First-principles data

At the r2SCAN+rVV10 level, Tl2Ac2HfS6 (C2/m) shows a unit-cell volume (Z = 2) of 661.5 Å³.

At the BEEF-vdW level, Al₇Co₂Cu₂ (C2/m, #12) shows a unit-cell volume of 302.3 Å³ and a number of atoms in the cell of 22.

According to r²SCAN, GeIr₂O₆ (P2/c, #13) has a unit-cell volume of 734.4 Å³ and a number of formula units Z of 8.

According to GGA-PBE, Zn₃Mn₂La (Cmcm, #63) has a unit-cell volume (24 atoms) of 451.2 Å³.

According to PET-OMat-S (machine-learned potential), Ta6Ge2P (P-62m) has a unit-cell volume (Z = 1) of 149.5 Å³.

According to GGA-PBEsol, SrIn (Pm-3m) has a unit-cell volume (2 atoms) of 64.04 Å³.

According to GGA-PBE, Zn₄CdMgO₆ (P2/m, #10) has a unit-cell volume of 127.9 Å³ and a number of formula units Z of 1.

At the r²SCAN level, MoRu2Ni (P-6m2) shows a unit-cell volume of 53.85 Å³ and a number of formula units Z of 1.

At the r²SCAN level, Ta6AlBi (F4132) shows a unit-cell volume of 1180 Å³ and a number of atoms in the cell of 64.

According to GGA-PBEsol, D022 Pd₃Ta (I4/mmm, #139) has a unit-cell volume of 119.4 Å³, a number of formula units Z of 2 and a volume per atom of 14.93 Å³.

At the r²SCAN level, ZnMgSi₂P₄ (I4̄, #82) shows a unit-cell volume of 318.8 Å³ and a number of formula units Z of 2.

At the r²SCAN level, In₂Y₄O (P2₁/m, #11) shows a unit-cell volume of 370.3 Å³, a number of formula units Z of 2 and a volume per atom of 26.45 Å³.

At the GGA-PBEsol level, Cu₆Na₃K₃As₄ (Cm, #8) shows a unit-cell volume of 691.8 Å³ and a number of atoms in the cell of 32.

At the r²SCAN level, AlB2 (P6/mmm) shows a unit-cell volume (3 atoms) of 25.35 Å³.

According to r2SCAN+rVV10, Cu₂RbAs₄ (Fddd, #70) has a unit-cell volume of 1221 Å³ and a number of atoms in the cell of 56.

At the PET-OMat-S (machine-learned potential) level, ZnHgCd₃Se₅ (Cm, #8) shows a unit-cell volume (40 atoms) of 1149 Å³ and a volume per atom of 28.72 Å³.

At the r2SCAN+rVV10 level, HfS₂I₂ (C2/m, #12) shows a unit-cell volume of 620.8 Å³ and a number of atoms in the cell of 20.

At the GGA-PBEsol level, MoSi2-type Ti2Pd (I4/mmm) shows a unit-cell volume of 93.30 Å³ and a number of atoms in the cell of 6.

According to r²SCAN, Pd8Bi2P (Immm) has a unit-cell volume (22 atoms) of 371.8 Å³ and a volume per atom of 16.90 Å³.

According to GGA-PBE, Mn₄P (Pm3̄m, #221) (remark: not the ground state) has a unit-cell volume (5 atoms) of 80.09 Å³ and a volume per atom of 16.02 Å³.

At the r²SCAN level, Ag₄CuCo₃ (P4/mmm, #123) shows a unit-cell volume (8 atoms) of 116.1 Å³.

According to r²SCAN, PdNiCo₁₄ (Amm2, #38) has a unit-cell volume of 350.4 Å³ and a number of formula units Z of 2.

At the r²SCAN level, Ga₂PtRh₃ (P3̄m1, #164) shows a unit-cell volume (Z = 1) of 84.29 Å³.

According to PET-OMat-S+D3(BJ) (machine-learned potential), Ga₅InP₆ (Cm, #8) has a unit-cell volume of 504.9 Å³ and a number of atoms in the cell of 24.